At the r2SCAN+rVV10 level, TaNb5Te12 [C2/m] shows a shortest Ta–Te distance of 2.79 Å and a shortest Nb–Te distance of 2.80 Å. According to HSE06, F as an interstitial at the interface of Sc3Si5(11-20) on Si(001) (1.12×10¹⁴ per cm²) (remark: another sort of site lies lower; an idealized interface; the same calculation in r2SCAN failed its lab check) has a Schottky barrier height for electrons of 0.30 eV and a p-type Schottky barrier height of 0.85 eV. At the r2SCAN level, KPbHF6 [P1] shows an occupation n_1s per H atom of 0.3, a VBM-referenced center of mass of the occupied H 1s partial DOS of -5.81 eV, an occupation n_2p per F atom of 5.6 and a VBM-referenced center of mass of the occupied F 2p partial DOS of -1.16 eV. According to PET-OMat-S (machine-learned potential), Hf8Co4SnSb3 [Cm] has a formation energy of -0.46 eV per atom.